DFT results

compound & space group & case & method & remark & result \\
\hline
rhombohedral SiAsTe$_3$ & R$\bar{3}$, no. 148 & - & r2SCAN+rVV10 & - & percent change of axes for 1 percent of volume (a) 0.14; percent change of axes for 1 percent of volume (c) 0.72 \\
La2Rh3InAs4 & P-4m2 & - & r2SCAN & - & states at the Fermi level per eV per atom of its element (La 5d) 0.30; states at the Fermi level per eV per atom of its element (La 4f) 0.092; states at the Fermi level per eV per atom of its element (Rh 4d) 0.47; states at the Fermi level per eV per atom of its element (In 5s) 0.086; states at the Fermi level per eV per atom of its element (In 5p) 0.10; states at the Fermi level per eV per atom of its element (As 4s) 0.050 \\
monoclinic Bi$_2$NiScO$_6$ & Pc, no. 7 & - & r2SCAN+U shifted to the HSE06 gap & - & refractive index at long wavelengths 3.00; electronic permittivity 8.98; refractive index at 589 nm 2.15; birefringence at long wavelengths 0.300; birefringence at 589 nm 0.249; onset of direct absorption at 1 per μm 1.06 eV \\
Zr2Ti2CN3 & R3m & +1.2% uniaxial strain along [0001] & CHGNet 0.3.0 (machine-learned potential) & - & energy relative to the unstrained cell 0.771 meV/atom; uniaxial stress, positive in tension 1.876 GPa \\
SrO (100) [Fm$\bar{3}$m]/BaTiO$_3$ (100) [P4mm] interface & - & - & r2SCAN+rVV10 with HSE06 band edges & - & valence offset (film less substrate) 0.18 eV; conduction offset (film less substrate) 1.67 eV \\
orthorhombic CaSi$_2$O$_5$ & Pbam, no. 55 & - & HSE06 & - & net moment 0.00 μB per atom \\
tetragonal CaHfO$_3$ & P4mm, no. 99 & - & r2SCAN & signs depend on the cell's orientation & electrons' part of the Pockels coefficient (r51) -0.74 pm/V; electrons' part of the Pockels coefficient (r33) -0.45 pm/V; electrons' part of the Pockels coefficient (r13) -0.71 pm/V \\
orthorhombic AgZnGaS$_3$ & C222$_1$, no. 20 & - & HSE06 & - & energy of formation -0.74 eV per atom \\
CaBiAsO6 & P312 & +1% biaxial strain in the (11-20) plane, other dimensions held & PBEsol & - & lowest optical phonon at the zone centre (negative if imaginary) 105.7 cm⁻¹; mean electronic relative permittivity 4.396; long-wavelength refractive index (mean over directions) 2.097 \\
AlSb (110) [F$\bar{4}$3m] on top of CaO (100) [Fm$\bar{3}$m] & - & - & r2SCAN+rVV10 & - & work of separation 0.628 J/m²; shortest distance across 1.83 Å; interface dipole 3.17 eV \\
cubic LaAu$_7$O$_{12}$ & Im$\bar{3}$, no. 204 & - & AM05 & - & density of states within about 0.4 eV of the Fermi level 0.313 states/eV per atom \\
delafossite CuGaO$_2$ & R$\bar{3}$m, no. 166 & temperature: 300, mass of: Cu, mass: 7.0 & Boltzmann equation in r2SCAN, with Cu's mass set to 7 & - & share of the lattice thermal conductivity that is tunnelling between modes at 300 K by the Boltzmann equation in r2SCAN, with one element's mass changed 0.64 %; share of the heat-carrying phonons' scattering that is by four-phonon collisions at 300 K by the Boltzmann equation in r2SCAN, with one element's mass changed 5.7 %; free path beyond which half of the heat is carried at 300 K by the Boltzmann equation in r2SCAN, with one element's mass changed 163.6 nm; lattice thermal conductivity along a at 300 K by the Boltzmann equation in r2SCAN, with one element's mass changed 29.42 W/(m K); lattice thermal conductivity along b at 300 K by the Boltzmann equation in r2SCAN, with one element's mass changed 29.42 W/(m K); lattice thermal conductivity along c at 300 K by the Boltzmann equation in r2SCAN, with one element's mass changed 42.02 W/(m K) \\
orthorhombic VW$_5$Ir$_6$ & Immm, no. 71 & - & r2SCAN & - & interband ε2 (0.5 eV) 18; interband ε2 (0.75 eV) 12; interband ε2 (1 eV) 18; interband ε2 (1.25 eV) 25; interband ε2 (1.5 eV) 29; interband ε2 (2 eV) 27 \\
amorphous Hf69Nb25Bi6 oxide & - & - & r2SCAN+rVV10 & a learned potential made the glass; this method failed its lab check; its conductivities tend to be low & Allen-Feldman thermal conductivity at 300 K 0.747 W/(m K); thermal diffusivity at 300 K 0.312 mm²/s \\
a-Ta$_{0.7}$Al$_{0.3}$O$_{2.2}$/GaN interface & - & - & r2SCAN with hybrid band edges & a learned potential made the glass; this method failed a lab check: barrier for electrons & electron barrier 1.658 eV \\
orthorhombic TmNiC$_2$ & Amm2, no. 38 & Ni and Tm on each other's sites, charge: 0 & r2SCAN & - & energy to exchange two nearby atoms 6.97 eV \\